Simulation summary

CsYbCoO3 in Cmcm | r2SCAN+U | average Bader charge of Cs 0.84 e | average Bader charge of Yb 2.07 e | average Bader charge of Co 1.19 e | average Bader charge of O -1.37 e
Ag₂BaS₂(0001) contacted by TiRu(111) | r2SCAN+rVV10 with HSE06 band edges (remark: this method failed a lab check: a barrier's change between two metals on one substrate) | electron barrier height 0.04 eV | hole barrier height 1.95 eV
HgCdS2 in I-42d | r2SCAN+rVV10 and r2SCAN | electron Fröhlich parameter αe 0.450 | electron polaron binding energy 12 meV | electron effective mass including polaronic renormalisation 0.084 m0 | Fröhlich coupling constant α for holes 1.30 | polaron binding energy Ep (holes) 34 meV | h⁺ polaron eff. mass 1.1 m0
CaYAgTe₂S in No. 63 | r2SCAN+rVV10 | nearest-neighbour Ag–S distance 2.56 Å | nearest-neighbour Ag–Te distance 2.76 Å | nearest-neighbour Y–S distance 2.87 Å | nearest-neighbour Ca–S distance 2.93 Å
CuGaTe₂(110) deposited on CdSnAs₂(110) | r2SCAN+rVV10 | interfacial separation energy per unit area 1.19 J/m^2 | minimum atom–atom separation across the interface 2.35 Å | interfacial dipole -0.01 eV
SrInGeH in No. 156 | GGA-PBEsol | bulk elastic modulus 46 GPa
Hf2VIn in P4/mmm | PET-OMat-S (machine-learned potential) | enthalpy of formation -0.06 eV atom⁻¹
NbO₂(100) deposited on MgF₂(100) | r2SCAN+rVV10 | work of separation (WoS) 0.921 J/m^2 | closest atomic contact across the interface 1.96 Å | interfacial dipole -0.549 eV
ZnH2SBr2 in Cmc21 | HSE | theoretical smallest valence-to-conduction band separation at the same k-point 4.02 eV | theoretical band gap with SOC 3.99 eV
TiRhAu in Imm2 | r²SCAN | ħω_p (intraband, unscreened) 3.70 eV | lowest bare plasma energy over all polarisations 3.02 eV | lowest plasmon frequency 11.36 eV | solar absorptance αs (opaque) 46 % | visible transmittance T_vis at a film thickness of 10 nm 14 % | hyperbolic bandwidth 0.00 eV
amorphous Zn₀.₇₈In₀.₂₂O₁.₁₁ | r2SCAN with HSE06's shift (remark: a learned potential made the glass) | index of refraction (n) for 633 nm light 2.153
dimolybdenum carbide in No. 58 | r²SCAN | TCR at 300 K 0.40 % per K | ρ(77 K) 2.7 μΩ-cm | electrical resistivity ρ at 300 K of a 8 nm wire oriented along the most favourable of the three axes 22 μΩ-cm | electronic mean free path λ at T = 300 K weighted by contribution to the current 3.7 nm | transport relaxation time τtr (Drude model, 300 K) 6.0 fs | Wiedemann–Franz estimate of κe at T = 300 K 33 W/(m·K)